First-principles data

## Ti3O4 (titanium oxide) (space group Pnma, orthorhombic)
r²SCAN, harmonic results
ratio of upper to lower edge energy of the lowest-energy phonon gap with the r2SCAN meta-GGA (taken as 1 if gapless): 1
zero-point vibrational energy (ZPVE) from the r2SCAN meta-GGA: 77.3 meV atom⁻¹
DFT (r2SCAN) vibrational entropy at T = 298 K: 92.4 J/(mol K)
harmonic vibrational heat capacity per unit volume at 298 K calculated with r2SCAN: 3.22 MJ/(m³·K)

## HfTe (space group P4/nmm)
r²SCAN+rVV10, harmonic results
ratio of upper to lower edge energy of the lowest-energy phonon gap with the r2SCAN meta-GGA (taken as 1 if gapless): 1
zero-point vibrational energy (ZPVE) from the r2SCAN meta-GGA: 21.9 meV atom⁻¹
DFT (r2SCAN) vibrational entropy at T = 298 K: 82.0 J/(mol K)

## Li2W4O8I3Br7 (space group P-1)
r²SCAN+rVV10, harmonic results
ratio of upper to lower edge energy of the lowest-energy phonon gap with the r2SCAN meta-GGA (taken as 1 if gapless): 1.24
zero-point vibrational energy (ZPVE) from the r2SCAN meta-GGA: 45.7 meV atom⁻¹
DFT (r2SCAN) vibrational entropy at T = 298 K: 792 J/(mol K)

## Sc3AlC4 (scandium aluminum carbide) (space group Immm, orthorhombic)
r²SCAN, harmonic results
ratio of upper to lower edge energy of the lowest-energy phonon gap with the r2SCAN meta-GGA (taken as 1 if gapless): 1.02
zero-point vibrational energy (ZPVE) from the r2SCAN meta-GGA: 78.0 meV atom⁻¹
DFT (r2SCAN) vibrational entropy at T = 298 K: 116.0 J/(mol K)